Computed values

Si3Ge3N8 (R-3m), on the lattice of Zr3Si3N8; HSE06; lowest optical phonon at the zone centre (negative if imaginary): 168.2 cm⁻¹
SrPb$_{2}$(BO$_{3}$)$_{2}$ (P$\bar{3}$, no. 147); r²SCAN+rVV10; quadrupole coupling size (O): 3.92 MHz; highest NQR line (O): 1.05 MHz